Simulation summary

Ag3PdAu2Sn8 (Pm); DFT-r2SCAN; unit cell volume (14 atoms): 329.2 Å³